{"compound": "orthorhombic Mn2 P1", "space_group": "#62", "method": "DFT (r2SCAN)", "mean Bader basin volume (Mn) [Å³]": 10.3, "mean Bader basin volume (P) [Å³]": 15.3}
{"compound": "ilmenite-type MgSnO₃", "space_group": "#148", "system": "Hᵢ defect", "method": "DD-RSH-CAM", "transition level above valence band (+1/-1) [eV]": 5.71, "transition level below conduction band (+1/-1) [eV]": 0.32}
{"compound": "monoclinic Nb1 O4 V1", "space_group": "#14", "method": "r2SCAN+U", "net moment [μB per atom]": 0.33}
{"compound": "Cmce KO(110) on I-42d CuInSe2(110)", "method": "r2SCAN+rVV10", "work of separation [J/m²]": 0.723, "shortest distance across [Å]": 2.11, "interface dipole [eV]": -2.15}
{"compound": "trigonal Pt2 Se4 Te2 Ti1", "space_group": "#164", "system": "uniaxial [112̄0] strain of -2%", "method": "r2SCAN+rVV10", "net moment [μB per atom]": 0.03}
{"compound": "monoclinic Cl6 Mn1 Y1", "space_group": "#5", "method": "r2SCAN+U+rVV10", "electron mass within layers [m_e]": 3.6, "electron density of states mass [m_e]": 2.5, "effective density of conduction states at 300 K [per cm³]": 9.8e+19, "distance to the next conduction band of its spin [eV]": 4.07, "distance to the conduction bottom of the other spin [eV]": 2.71, "hole mass [m_e]": 2.1}
{"compound": "trigonal Cd3 Mg7 S8 Se2", "space_group": "#156", "system": "temperature: 300", "method": "DFT (r2SCAN)", "lattice thermal conductivity along c at 300 K by the Boltzmann equation in r2SCAN [W/(m K)]": 2.50}
{"compound": "NiSiS", "space_group": "Pca21", "method": "DFT (LDA)", "remark": "doubtful: it includes the strain energy of another functional's geometry", "energy of formation [eV per atom]": -0.62}
{"compound": "BaAl4O7", "space_group": "Pnma", "system": "electrons", "method": "HSE06+SOC", "Seebeck coefficient at 600 K (doping 1e+18 per cm³) [μV/K]": -470, "Seebeck coefficient at 600 K (doping 1e+19 per cm³) [μV/K]": -275, "Seebeck coefficient at 600 K (doping 1e+20 per cm³) [μV/K]": -110}
{"compound": "Ca5Au2Cd", "space_group": "I4/mcm", "method": "DFT (r2SCAN)", "permittivity at 633 nm (ε1)": -12, "permittivity at 633 nm (ε2)": 9.9}
{"compound": "orthorhombic CuErS₂", "space_group": "No. 62", "system": "Er on the Cu site, in the growth regime where the defect forms most readily", "method": "r2SCAN with HSE06 band edges", "formation energy with Fermi level at valence band top (charge +2) [eV]": 0.39, "formation energy with Fermi level at valence band top (charge 0) [eV]": 4.74, "formation energy with Fermi level at valence band top (charge -1) [eV]": 7.42, "formation energy with Fermi level at valence band top (charge -2) [eV]": 10.29, "formation energy with Fermi level at valence band top (charge -3) [eV]": 13.57}
{"compound": "orthorhombic Ba1 Bi2 Ti1", "space_group": "#63", "method": "DFT (r2SCAN)", "volume [Å³ per atom]": 33.9}
{"compound": "orthorhombic Ba2 Mg1 O3", "space_group": "#71", "method": "mBJ", "mean electron mass [electron masses]": 0.60}
{"compound": "CuFe3(PO4)4", "space_group": "Pm", "method": "hybrid DFT (HSE06)", "calculated least direct gap [eV]": 1.63}
{"compound": "orthorhombic Cs1 N1 O3 Os1", "space_group": "#62", "method": "DFT (r2SCAN)", "strongest infrared line [cm-1]": 890, "strongest infrared line's intensity [km/mol]": 440, "total infrared intensity [km/mol]": 1338, "highest polar longitudinal frequency [cm-1]": 1091}
{"compound": "tetragonal Ni1 O6 Rh1 Ta1", "space_group": "#102", "method": "r2SCAN+U", "field gradient Vzz (Ni) [×10²¹ V/m²]": -3.11, "field gradient's asymmetry (Ni)": 0.01, "quadrupole coupling size (Ni) [MHz]": 12.2, "highest NQR line (Ni) [MHz]": 6.08, "field gradient Vzz (Rh) [×10²¹ V/m²]": 13.1, "field gradient's asymmetry (Rh)": 0.14}
{"compound": "monoclinic Cd1 P1 Sb1", "space_group": "#5", "system": "uniaxial [100] strain of +1%", "method": "B3LYP", "lowest optical phonon at the zone centre (negative if imaginary) [cm⁻¹]": 47.77}
{"compound": "C8H9N3O2S2", "space_group": "P-1", "method": "r2SCAN+rVV10", "electrons per atom (filled shells, C 2p)": 2.7, "band centre from the valence band top (filled shells, C 2p) [eV]": -5.43, "electrons per atom (filled shells, H 1s)": 0.6, "band centre from the valence band top (filled shells, H 1s) [eV]": -5.70, "electrons per atom (filled shells, O 2p)": 4.8, "band centre from the valence band top (filled shells, O 2p) [eV]": -3.47}
{"compound": "NiS2", "space_group": "P-3m1", "method": "r2SCAN+rVV10", "mean linear thermal expansion at 300 K in the full quasi-harmonic approximation by r2SCAN [10⁻⁶/K]": 10.2, "share of the positive part of the expansion at 300 K that modes with a negative Grüneisen parameter cancel, by r2SCAN with dispersion forces [%]": 7}
{"compound": "trigonal Cl8 Ga2 In1 K1", "space_group": "#164", "method": "r2SCAN+rVV10", "nearest neighbours (Ga–Cl) [Å]": 2.15, "nearest neighbours (K–Cl) [Å]": 3.11, "nearest neighbours (In–Cl) [Å]": 3.24}
{"compound": "HgReO3", "space_group": "Pm-3m", "method": "r2SCAN+rVV10", "net moment [μB per atom]": 0.00}
{"compound": "tetragonal S1 Sb1 Y1", "space_group": "#139", "method": "DFT (r2SCAN)", "reflectance (450 nm) [%]": 41, "reflectance (550 nm) [%]": 35, "reflectance (633 nm) [%]": 44, "reflectance (650 nm) [%]": 48}
{"compound": "monoclinic N5 O1 Zr6", "space_group": "#12", "method": "r2SCAN with the coupling to phonons", "Sommerfeld coefficient γ in r2SCAN [mJ/(mol K²)]": 20.94}
{"compound": "K8Sb2Po", "space_group": "Immm", "method": "hybrid DFT (HSE06)", "calculated band gap [eV]": 1.02}
{"compound": "monoclinic Au2 F12 Zn1", "space_group": "#15", "method": "DFT (r2SCAN)", "elastic constant (C11) [GPa]": 66.3, "elastic constant (C12) [GPa]": 27.7, "elastic constant (C13) [GPa]": 21.3, "elastic constant (C22) [GPa]": 47.2, "elastic constant (C23) [GPa]": 14.5, "elastic constant (C33) [GPa]": 43.0}
{"compound": "tetragonal Au2 Ba1 S2", "space_group": "#141", "method": "r2SCAN+rVV10", "electron density of states mass [m_e]": 0.81, "effective density of conduction states at 300 K [per cm³]": 1.8e+19, "distance to the next conduction band [eV]": 0.00, "hole mass [m_e]": 0.79, "hole density of states mass [m_e]": 2.0, "effective density of valence states at 300 K [per cm³]": 6.9e+19}
{"compound": "tetragonal Al1 Fe2 Hf2 Ir2 Zn1", "space_group": "#115", "method": "DFT (r2SCAN)", "field gradient Vzz (Al) [×10²¹ V/m²]": -0.26, "field gradient's asymmetry (Al)": 0.00, "quadrupole coupling size (Al) [MHz]": 0.925, "highest NQR line (Al) [MHz]": 0.277}
{"compound": "rhombohedral Al1 S1 Si1", "space_group": "#166", "system": "T/K = 600", "method": "r2SCAN+rVV10", "cubic forces at classical thermal displacements percent of harmonic": 22, "four phonon percent of heat carrying phonons scattering": 13, "tunnelling percent of conductivity": 1}
{"compound": "tetragonal Ge2 Ni2 Pt1 Ru1", "space_group": "#99", "method": "DFT (PBEsol)", "net moment [μB per atom]": 0.03}
{"compound": "tetragonal As1 Cu3 Se4", "space_group": "#121", "method": "anisotropic Eliashberg theory in r2SCAN", "superconducting temperature by anisotropic Eliashberg theory in r2SCAN, with any correction for spin-orbit coupling [K]": 0.0}
{"compound": "orthorhombic As1 Cd1 Na1", "space_group": "#62", "system": "As(Cd) defect, at the chemical potential limit most favorable to the defect", "method": "r2SCAN with HSE06 band edges", "formation energy with Fermi level at valence band top (charge +3) [eV]": 1.74, "formation energy with Fermi level at valence band top (charge +2) [eV]": 1.34, "formation energy with Fermi level at valence band top (charge +1) [eV]": 1.14, "formation energy with Fermi level at valence band top (charge 0) [eV]": 1.37, "formation energy with Fermi level at valence band top (charge -1) [eV]": 2.17}
{"compound": "zinc-blende GaAs", "space_group": "F-43m", "system": "Zn on Ga's site next to interstitial Li", "method": "DFT (r2SCAN)", "binding energy (positive if they attract) (Zn_Ga(-1) + Li_i(+1) → Zn_Ga–Li_i(0)) [eV]": 0.35}